crystal  space group  theory  result
Fe8ZnCu3O16  P-4m2, No. 115  r2SCAN+U  compression modulus 177 GPa
Co3NCl2I  Pm, No. 6  r2SCAN+rVV10  frequency of the lowest Γ-point optical mode (negative values denote imaginary frequencies) 74.38 cm-1
Al2CuPt2MnTi2  P-4m2, No. 115  r2SCAN  compression modulus 160 GPa
ScZnSe  P4/nmm, No. 129  r2SCAN  width of the transparency window above the lowest plasmon 0.00 eV; hyperbolic bandwidth 0.00 eV; chroma 13; CIE L* 61; a* 8; yellowness (b*) -10